Simulation summary

Task: estimate the r²SCAN+rVV10 result for C₂₀H₁₂Cd₃N₂O₁₂ in P-1.
Answer: C11 72.8 GPa, C12 33.7 GPa, C13 46.4 GPa, C22 37.3 GPa, C23 38.1 GPa and C33 86.2 GPa

Q: What does r²SCAN+rVV10 give for PdGeO₄ in C2/m?
A: The C44 is 151 GPa, the C55 is 32.0 GPa, the C66 is 19.2 GPa, the C15 is -4.9 GPa, the C25 is -10.0 GPa and the C35 is -67.8 GPa.

Q: What does r²SCAN+rVV10 give for Tl₃Sr₂PaS₆ in C2/m?
A: The C44 is 23.4 GPa, the C55 is 25.4 GPa, the C66 is 22.7 GPa, the C15 is -8.2 GPa, the C25 is 8.5 GPa and the C35 is 1.2 GPa.

Q: What does r²SCAN give for Ag4HgGe2S7 in Cc?
A: The C11 is 79.6 GPa, the C12 is 40.5 GPa, the C13 is 48.3 GPa, the C22 is 61.8 GPa, the C23 is 39.8 GPa and the C33 is 76.3 GPa.

Task: estimate the r²SCAN result for Sr₂Al₃O₆F in P-1.
Answer: C44 50.4 GPa, C55 52.2 GPa, C66 51.2 GPa, C14 3.2 GPa, C15 -3.6 GPa and C16 -1.3 GPa

Q: What does r²SCAN give for NbRuRhGe in I-4m2?
A: The C11 is 292 GPa, the C12 is 246 GPa, the C13 is 185 GPa, the C33 is 369 GPa, the C44 is 54.3 GPa and the C66 is 161 GPa.

Q: What does r²SCAN+rVV10 give for Ba₂SiS in Cmcm?
A: The C44 is 11.3 GPa, the C55 is 43.3 GPa and the C66 is 19.0 GPa.

Q: What does r²SCAN give for ScMn2B4 in Immm?
A: The C44 is 208 GPa, the C55 is 196 GPa and the C66 is 203 GPa.

Q: What does r²SCAN+rVV10 give for Sb₂Te in Cmcm?
A: The C11 is 78.7 GPa, the C12 is 58.1 GPa, the C13 is 23.5 GPa, the C22 is 68.3 GPa, the C23 is 34.2 GPa and the C33 is 133 GPa.

Task: estimate the r²SCAN result for potassium hydrogen disilicate in C2/m.
Answer: C44 23.8 GPa, C55 11.8 GPa, C66 12.9 GPa, C15 0.7 GPa, C25 5.6 GPa and C35 3.1 GPa

Task: estimate the r²SCAN result for NbMnRuSi in F-43m.
Answer: C11 451 GPa, C12 168 GPa and C44 114 GPa

Task: estimate the r²SCAN+rVV10 result for C₂₀H₂₄CuN₂O₄ in P-1.
Answer: C45 -4.0 GPa, C46 -1.7 GPa and C56 2.7 GPa